Calculated properties

[r²SCAN] GaCu6Ni in I4/mmm, No. 139: unit-cell volume (Z = 2) = 185.4 Å³
[PET-OMat-S (machine-learned potential)] HfPt6Ge6 in P6/mmm: cell volume = 221.3 Å³, number of formula units Z = 1
[r²SCAN] Sc3Hf4TaN8 in R-3m: unit-cell volume (hexagonal axes) = 543.4 Å³, number of atoms in the cell = 48
[PET-MAD-S 1.6 (machine-learned potential)] K2SnSTe2 in P3m1: conventional cell volume = 197.3 Å³, number of atoms in the cell = 6
[GGA-PBEsol] ordered In0.5Al0.125Ga0.375P in P3m1, No. 156: cell volume = 362.7 Å³, number of atoms in the cell = 16, volume per atom = 22.67 Å³
[r2SCAN+rVV10] Cu3LaSb2 in P4/nmm, No. 129: conventional cell volume (Z = 2) = 243.4 Å³
[r2SCAN+D4] Hg4SF2 in C2, No. 5: unit cell volume = 310.0 Å³, number of formula units Z = 2
[PET-OMat-S (machine-learned potential)] NbTi2 in P-3m1, No. 164: unit-cell volume = 106.8 Å³, number of formula units Z = 2, volume per atom = 17.80 Å³
[r²SCAN] Sr2BaBr5Cl in P3m1, No. 156: unit cell volume = 310.5 Å³, number of formula units Z = 1
[MACE-MPA-0 (machine-learned potential)] SnHg3SeTe3 in R3m, No. 160: unit cell volume (hexagonal axes) = 692.5 Å³, number of formula units Z = 3
[HSE06+D3(BJ)] AlInSe3 in C2/m, No. 12: unit cell volume = 505.4 Å³, number of formula units Z = 4, volume per atom = 25.27 Å³
[PET-OMat-S (machine-learned potential)] Sn6CuAu5 in P-3m1, No. 164: cell volume V = 277.2 Å³, number of atoms in the cell = 12
[GGA-PBEsol] Li2CaMgCl6 in R3: unit-cell volume (hexagonal axes, 30 atoms) = 632.9 Å³
[HSE] orthorhombic lithium selenogallate: unit cell volume = 375.8 Å³, number of atoms in the cell = 16, volume per atom = 23.49 Å³
[r²SCAN] W5Ta4 in P-3m1, No. 164: unit cell volume (Z = 1) = 150.2 Å³
[r2SCANh] Ca8Mg8NO32As7F8 in C2, No. 5: volume of the conventional unit cell (Z = 2) = 1517 Å³